Computed values

BrClCs₄H₂ in P2/m, No. 10
functional: r2SCAN+rVV10
mean electron effective mass: 0.55 electron masses

intermetallic Zr₃AuIn₂ in P4/mmm, No. 123
functional: r2SCAN meta-GGA
field gradient Vzz (In): -15.0 ×10²¹ V/m²
field gradient's asymmetry (In): 0.00
quadrupole coupling size (In): 279 MHz
highest NQR line (In): 46.6 MHz

barium lanthanum telluride BaLa₂Te₃ in Immm, No. 71
functional: r2SCAN+rVV10
quadrupole coupling size (La): 16.4 MHz
highest NQR line (La): 3.50 MHz

intermetallic TiRh₄In₃ in I4/mmm, No. 139, (101) face, In termination above Rh and Ti and, on the other side, Rh termination above In
functional: r2SCAN meta-GGA
mean surface energy: 1.72 J/m²
mean tensile surface stress averaged over directions: 2.4 N/m

intermetallic VNb₂ in I4/mmm, No. 139
functional: HISS
lowest optical phonon at the zone centre (negative if imaginary): 137.1 cm⁻¹

Li2SrPuCl8 in P2/m
functional: r2SCAN+rVV10
energy above hull: 72 meV/atom
cohesive energy: 3.88 eV/atom
density: 3.31 g/cm³
formation energy with spin-orbit coupling: -2.273 eV/atom

6H-Ba₃O₉SrTa₂
functional: HSE06 hybrid DFT
calculated band gap: 5.81 eV

intermetallic HfNiIrIn in F4̄3m, No. 216
functional: r2SCAN meta-GGA
states at the Fermi level: 0.31 per eV per atom